DFT results

Crystal, Symmetry, System, Theory, Result
tetragonal Ta4NiAs, I422, -, r²SCAN, interband ε2 at 3 eV 17; interband ε2 at 5 eV 12
monoclinic Sr3Ag2In4, C2/m, -, r²SCAN, electrical resistivity at 300 K 38.0 micro-ohm cm
Fe2VSe4, C2/m, -, r²SCAN+rVV10, ΔEf -0.56 eV per atom
monoclinic ordered Hf0.5Ti0.5O2, P2/c, T/K = 600, r²SCAN, κph ∥ a 3.0 W/m-K; lattice thermal conductivity along [010] 2.3 W/m-K; κph ∥ c 3.4 W/m-K